DFT results

Ti2PdAuGa4 (Amm2)
functional: MACE-MPA-0 (machine-learned potential)
remark: doubtful: it relaxed to a cell whose proportions differ from the given one's by over 8%
unit cell volume (Z = 2): 261.4 Å³
volume per atom: 16.34 Å³

HfSi3C4 (P3m1)
functional: GFN1-xTB (tight binding)
unit cell volume: 100.4 Å³
number of atoms in the cell: 8